DFT (r2SCAN) run on Li4RhF7 (F-43m) finished: ΔE for F2 release = 4.87 eV per molecule, first-step weight loss due to F2 release = 21.6 %